Calculated properties

HSE06 run on bismuth selenide (No. 8) finished: calculated band gap = 0.83 eV [experiment: Bi2Se3 (tetradymite, R-3m): band gap = 0.27 eV (298 K)]
r²SCAN+rVV10 run on LiLa2O2(PO4) (No. 13) finished: highest vibration at Γ, without the longitudinal shift = 1134 cm⁻¹, strongest Raman line between 120 and 400 cm⁻¹ = 309 cm⁻¹, scattering efficiency of the strongest Raman line between 120 and 400 cm⁻¹ = 102.1 10⁻⁹ per cm and steradian, scattering efficiency of all the Raman lines between 120 and 400 cm⁻¹, longitudinal ones aside = 146.8 10⁻⁹ per cm and steradian, share of the strongest Raman line between 120 and 400 cm⁻¹ in the spectrum's area = 27 %
GGA-PBE run on La2SbO3(BO3) (No. 6) finished: density = 5.75 g/cm³, energy above competing phases = 93 meV/atom, cohesive energy = 6.28 eV/atom
rev-vdW-DF2 run on BiTeI6 (No. 146) finished: largest atomic moment = 0.36 μB, magnetisation = 0.03 T, size of the spin polarisation at Fermi level = 71 %, lead of parallel spins over the best other order = 14 meV per magnetic atom
optB88-vdW run on ordered W0.5Mo0.5O3 (No. 74) (remark: doubtful: the gap is so narrow that the bands may be crossed or inverted) finished: calculated smallest direct gap = 0.101 eV
PET-OMAD-S (machine-learned potential) run on TaW3 (No. 221), keeping the TaCo3 lattice finished: lowest optical phonon at the zone centre (negative if imaginary) = 222.2 cm⁻¹
r²SCAN run on Si, doped with 10^17.25 cm⁻³ Ga, grown at 1200 °C finished: log10 of the holes per cm³ = 17.21
HSE06 run on K2TiO3 (Cmcm) finished: calculated band gap = 5.28 eV
GGA-PBE run on Zr2Os3Ir (P63/mmc) finished: bulk modulus = 259 GPa
PBEsol, from the Fermi surface run on Y3Tc2Ge3 (No. 63) finished: mean plasma frequency = 2.54 eV
r²SCAN+D4 run on PBr4 (No. 166) finished: formation energy = -0.30 eV/atom
PBE run on NbC on nitride planes Al·Al·Al·Al·Al·Al·Al·Al·Al·Al·Al·Al·Al on GaN at −2% strain (remark: planes in order from the GaN) finished: sheet density = 18.1 10¹²/cm², mean barrier height = 1.89 eV, least buckling of a nitride plane = 0.61 Å, depth of the electron gas = 12.6 Å, subband splitting = 0.332 eV